Computed values

Formula  Symmetry  Theory  Result
BiGaInCa  Pmmm, orthorhombic  r²SCAN+rVV10  interband contribution to ε_2 at 0.5 eV 107; interband contribution to ε_2 at 0.75 eV 74; interband contribution to ε_2 at 1 eV 50; interband contribution to ε_2 at 1.25 eV 28; interband contribution to ε_2 at 1.5 eV 24; interband contribution to ε_2 at 2 eV 19
AlAu11Ba  C2/m, monoclinic  r2SCAN  interband contribution to ε_2 at 3 eV 8.0; interband contribution to ε_2 at 5 eV 5.2